Computed values

With DFT-r2SCAN, we obtain for Se7 Si2 Y2 (C2/m) a unit cell volume of 624.5 Å³ and a number of atoms in the cell of 22.
Calculations on Ga2 Li1 Na1 Te4 (P4̄2₁m) with PET-MAD-S 1.6 (machine-learned potential) (remark: doubtful: it relaxed to a cell whose proportions differ from the given one's by over 8%) yield a unit cell volume of 517.9 Å³ and a number of formula units Z of 2.
With PBE+D3, we obtain for In (I4/mmm) a cell volume of 53.43 Å³ and a number of atoms in the cell of 2.
With r2SCAN+U, we obtain for Cl4 Cr1 Li2 (Fdd2) a unit-cell volume of 1196 Å³ and a number of formula units Z of 8.